First-principles data

We ran r2SCAN meta-GGA on Hf2AlBi3 [P-4m2] and found that its nearest neighbours (Al–Bi) is 2.86 Å and its nearest neighbours (Hf–Bi) is 3.05 Å. We ran r2SCAN meta-GGA on SrMgAg2Sn2 [P-3m1, trigonal] and found that its nearest neighbours (Ag–Sn) is 2.77 Å, its nearest neighbours (Mg–Ag) is 2.97 Å and its nearest neighbours (Sr–Sn) is 3.42 Å.